When orthorhombic Y2RuIrAl (Imm2) is calculated with r2SCAN, the wavelength (dip in reflectance) is 520 nm and the reflectance (dip in reflectance) is 44 %.